Computed values

Q: What does r2SCAN meta-GGA give for Bi<sub>2</sub>AuRh<sub>2</sub> (P4/mbm)?
A: The formation energy relative to the convex hull is 157 meV/atom, the E<sub>coh</sub> per atom is 3.77 eV atom⁻¹, the electronic DOS g(E<sub>F</sub>) is 0.59 per eV per atom, the bare Sommerfeld coefficient is 6.90 mJ/(mol K²), the calculated density is 13.76 g cm⁻³ and the formation energy with SOC is 0.082 eV atom⁻¹.

Q: What does harmonic phonons (r2SCAN+U, with PBEsol+U's Born charges) give for V<sub>2</sub>InFeO<sub>8</sub> (C2/m)?
A: The upper limit over lower limit of the lowest-frequency gap in the r2SCAN+U phonon spectrum (set to 1 without a gap) is 1.27, the E<sub>ZPE</sub> (r²SCAN+U) is 74.0 meV/atom, the vibrational contribution to the entropy at T = 298 K from r2SCAN with a Hubbard U correction is 220 J/(mol K) and the harmonic isochoric heat capacity at 298 K from r2SCAN with a Hubbard U correction is 218 J/(mol K).

Q: What does r2SCAN, harmonic, at constant volume give for WNbLiO<sub>6</sub> (R3)?
A: The harmonic vibrational heat capacity at 298 K calculated with r2SCAN is 166.5 J/(mol K).

Task: estimate the r2SCAN+rVV10 result for melt-quenched amorphous Si<sub>27.6</sub>Al<sub>6.9</sub>O<sub>65.5</sub> (remark: a learned potential made the glass).
Answer: vibrational entropy at 300 K 1.70 k_B per atom and zero-point energy (ZPE) 102 meV/atom

Task: estimate the r2SCAN meta-GGA result for Hf2FePd9 (P4/mmm).
Answer: formation energy relative to the convex hull 0.0 meV/atom, E<sub>coh</sub> per atom 5.17 eV atom⁻¹, electronic DOS g(E<sub>F</sub>) 0.15 per eV per atom, bare Sommerfeld coefficient 4.2 mJ/(mol K²), calculated density 12.36 g cm⁻³ and formation energy with SOC -0.647 eV atom⁻¹

Task: estimate the r2SCAN, harmonic result for Mg<sub>2</sub>Ge<sub>3</sub>O<sub>8</sub> (C2/m).
Answer: upper edge divided by lower edge of the lowest-frequency gap in the r2SCAN phonon spectrum (set to 1 without a gap) 1, vibrational zero-point energy at the r²SCAN level 79.5 meV/atom and S<sub>vib</sub>(298 K, r2SCAN) 185 J/(mol K)

Q: What does r2SCAN meta-GGA give for RhAlO<sub>2</sub> (R-3m)?
A: The formation energy relative to the convex hull is 95 meV/atom, the E<sub>coh</sub> per atom is 5.84 eV atom⁻¹, the electronic DOS g(E<sub>F</sub>) is 0.48 per eV per atom, the bare Sommerfeld coefficient is 4.52 mJ/(mol K²) and the calculated density is 6.68 g cm⁻³.

Task: estimate the r2SCAN meta-GGA result for Pt4Cu3 (C2/m).
Answer: formation energy relative to the convex hull 45 meV/atom, E<sub>coh</sub> per atom 5.04 eV atom⁻¹, electronic DOS g(E<sub>F</sub>) 0.63 per eV per atom, bare Sommerfeld coefficient 10.36 mJ/(mol K²), calculated density 16.71 g cm⁻³ and formation energy with SOC -0.117 eV atom⁻¹

Q: What does PBEsol+DMFT give for bcc vanadium metal (V) (started as bcc)?
A: The electronic specific-heat coefficient γ is 5.602 mJ/(mol K²).
As measured, it has a Sommerfeld coefficient of 9.26 mJ/(mol K²) (low-temperature calorimetry).

Task: estimate the r2SCAN meta-GGA result for EuC<sub>10</sub> (Im-3).
Answer: formation energy relative to the convex hull 255 meV/atom, E<sub>coh</sub> per atom 6.93 eV atom⁻¹, electronic DOS g(E<sub>F</sub>) 0.05 per eV per atom, bare Sommerfeld coefficient 1.3 mJ/(mol K²) and calculated density 4.16 g cm⁻³

Task: estimate the r2SCAN meta-GGA result for GeTa<sub>2</sub>O<sub>6</sub> (Cc).
Answer: C<sub>V</sub> at 50 K 27.9 J/(mol K), C<sub>V</sub> at 100 K 74.7 J/(mol K), C<sub>V</sub> at 200 K 138.6 J/(mol K), C<sub>V</sub> at 298 K 171.9 J/(mol K), C<sub>V</sub> at 600 K 207.9 J/(mol K) and C<sub>V</sub> at 1000 K 217.8 J/(mol K)

Q: What does a learned potential, harmonic, at constant volume, without any electrons' part, on a structure that the potential relaxed and DFT didn't give for Nb4V2Si5 (Ibam)?
A: The harmonic phonon heat capacity at 298 K calculated with a machine-learned potential is 236 J/(mol K).